Computed values

CaGeN2 (P2_12_12_1, No. 19) by r2SCAN+U → shear modulus 66 GPa, Young's modulus 165 GPa
IrMnO6Pd (P-31c, No. 163) by r2SCAN+U → DOS at the Fermi level 0.15 per eV per atom
DyTaO4 (P2/c) by r2SCAN meta-GGA → formation energy from the elements -3.59 eV per atom
BaCaIr2Si2 (P4mm, No. 99) by r2SCAN+rVV10 → net magnetization 0.024 T, Fermi-level spin polarization -30 %
Cl6LiPbU (P-31c, No. 163) by r2SCAN+U shifted to the HSE06 gap → long-wavelength refractive index 1.89, high-frequency dielectric constant ε∞ 3.58, n(589 nm) 1.98, optical anisotropy Δn in the long-wavelength limit 0.013, Δn(589 nm) 0.010, photon energy at which the direct absorption coefficient reaches 1 μm⁻¹ 2.64 eV
cubic double perovskite BiF6NaRb2, n-type conduction by HSE06 with spin–orbit coupling → thermopower S with 1e+18 carriers/cm³ at 600 K -756 uV/K, thermopower S with 1e+19 carriers/cm³ at 600 K -558 uV/K, thermopower S with 1e+20 carriers/cm³ at 600 K -360 uV/K, thermopower S with 1e+21 carriers/cm³ at 600 K -166 uV/K
B33 NiTi, -1.5% biaxial strain in the (001) plane, other dimensions held by r2SCAN meta-GGA → lowest zone-center optical phonon frequency (negative if imaginary) 159.5 cm-1
Bi2Ca6P (P2_1/c, No. 14) by r2SCAN+rVV10 → average Bader volume of Ca 19.0 Å³, average Bader volume of Bi 63.2 Å³, average Bader volume of P 40.0 Å³